DFT-r2SCAN predicts that PdZn₂In (P6₃/mmc) has a shear modulus of 22.8 GPa, a Young's modulus of 63.7 GPa, a Poisson ratio of 0.40, a density of 8.47 g/cm³, a hydrostatic bulk modulus of 101 GPa and a universal anisotropy index of 2.5.
HSE12+SOC predicts that Zn₂Y₆Ga₃Si (I4mm) has a volume of 22.5 Å³/atom.
DFT-r2SCAN gives Hf₅Mn₄Co (P4/mmm) a log moment slope with log volume of 1.22 and a hydrostatic bulk modulus of 120 GPa.
DFT-r2SCAN predicts that the (30-31) facet of YHf₂ (P6/mmm) has a surface energy of 1.54 J/m2.
DFT-r2SCAN gives TaPt₂ (Cmcm) a superconducting gap of 0.034 meV, a London penetration depth of 54 nm, a coherence length of 2500 nm, a Sommerfeld coefficient with phonon enhancement of 3.5 mJ/(K² mol of formula units), a states of both spins at Fermi level of 0.35 per eV per atom and a plasma energy of 4.4 eV.
r2SCAN+rVV10 predicts that Bi₁₄PdBr₁₆ (P-1) has a bulk modulus of 19 GPa.
DFT-HSE06 gives zirconium replacing scandium in wolframite-type ScNbO₄ (remark: further charges may be stable) an emission width at 300 K (hole capture at charge 0) of 0.68 eV.
PBEsol+DMFT predicts that Sc₃Ag₃VTe₈ (R-3m) has a largest lasting moment of a d shell in the paramagnet of 2.210 μB and a largest instantaneous moment of a d shell of 2.609 μB.